Zr3Cd in Pm-3n, #223
functional: PET-OMAD-S (machine-learned potential)
cell volume V: 170.3 Å³
number of atoms in the cell: 8
volume per atom: 21.29 Å³

RhI2Cl in C2/m, #12
functional: r2SCAN+rVV10
cell volume (16 atoms): 473.4 Å³

BaSr2Ca3As6 in R32
functional: HSE06
unit cell volume (hexagonal axes, Z = 3): 1070 Å³

YLuTi2O6 in P-3m1, #164
functional: MACE-MPA-0 (machine-learned potential)
unit cell volume: 126.5 Å³
number of formula units Z: 1

tetragonal scheelite BiVO4
functional: r2SCAN
cell volume (Z = 4): 305.8 Å³

Cd2HgSe2Te in Cm, #8
functional: r2SCAN
unit cell volume (12 atoms): 372.4 Å³

ordered Ba0.75Sr0.25 in P6_3/mmc, #194
functional: PET-MAD-S 1.6 (machine-learned potential)
cell volume V: 507.7 Å³
number of atoms in the cell: 8
volume per atom: 63.46 Å³

wolframite-type FeWO4
functional: MACE-MPA-0 (machine-learned potential)
volume of the unit cell (Z = 2): 144.6 Å³

GaAl2BAs4 in Imm2, #44
functional: r2SCAN
unit cell volume (16 atoms): 332.5 Å³

Ca2Au2O3 in Ibam, #72
functional: r2SCAN
unit-cell volume: 917.3 Å³
number of atoms in the cell: 56
volume per atom: 16.38 Å³

Sr4Zn8SnGeSi6 in I-42m
functional: r2SCAN
conventional cell volume: 795.3 Å³
number of formula units Z: 2
volume per atom: 19.88 Å³

Cd5S2Te3 in I-4m2, #119
functional: WC
conventional cell volume: 592.8 Å³
number of formula units Z: 2
volume per atom: 29.64 Å³

PtAu2 in P-3m1, #164
functional: HISS+SOC
unit cell volume (Z = 1): 49.31 Å³

Mg3RuPd2InGe2 in Amm2, #38
functional: PET-OMat-S (machine-learned potential)
cell volume: 310.7 Å³
number of atoms in the cell: 18

KRb3Bi8 in P-4m2, #115
functional: PET-MAD-S 1.6 (machine-learned potential)
conventional cell volume: 442.4 Å³
number of formula units Z: 1

Li3CuSe2 in Ibam, #72
functional: r2SCAN
unit cell volume (24 atoms): 445.4 Å³
volume per atom: 18.56 Å³

CsCl-type MgAu
functional: r2SCAN
conventional cell volume: 35.02 Å³
number of atoms in the cell: 2

Mo3GaC2 in P6_3/mmc, #194
functional: HISS
unit cell volume (Z = 2): 144.4 Å³

KFeAlH6 in C2, #5
functional: PBEsol
volume of the unit cell (18 atoms): 184.0 Å³

Cs2K2LiInSn3 in Cc, #9
functional: r2SCAN
volume of the unit cell (36 atoms): 1471 Å³
volume per atom: 40.86 Å³

V2CoBeB6 in Amm2, #38
functional: r2SCAN
cell volume V (Z = 2): 153.0 Å³

AuAg5 in P4/mmm, #123
functional: EAM (force field)
unit cell volume: 101.9 Å³
number of formula units Z: 1

Na2CdCl4 in Pbam, #55
functional: r2SCAN
unit cell volume (Z = 2): 329.7 Å³

NaSbO2 in C2/c, #15
functional: r2SCAN
cell volume: 247.4 Å³
number of formula units Z: 4

TaSe2 in P6_3/mmc, #194
functional: PBE+D3(BJ)
unit-cell volume: 128.5 Å³
number of atoms in the cell: 6

Cu2In in Cmcm, #63
functional: PBEsol
unit cell volume (Z = 4): 176.5 Å³

cubic Cs2AgInCl6
functional: r2SCAN+rVV10
unit cell volume (40 atoms): 1132 Å³

ZrTiGe4 in Amm2
functional: r2SCAN
volume of the conventional unit cell: 206.0 Å³
number of atoms in the cell: 12

BaPd2As2 in I4/mmm, #139
functional: r2SCAN+rVV10
unit cell volume (Z = 4): 417.6 Å³
volume per atom: 20.88 Å³

In4NAs3 in P3m1
functional: TM
volume of the conventional unit cell: 197.4 Å³
number of formula units Z: 1

Al2Ga2P3As in P3m1
functional: HSE06
unit cell volume: 168.4 Å³
number of formula units Z: 1

HfNiSi4 in C2/m, #12
functional: r2SCAN+rVV10
unit cell volume (Z = 2): 183.4 Å³